Within Meep, on r2SCAN+rVV10, hexagonal Re2C (P6_3/mmc, #194) is found to have a wire-grid extinction ratio at 365 nm of 29.3 dB and a wire-grid transmittance at 365 nm of 65 %.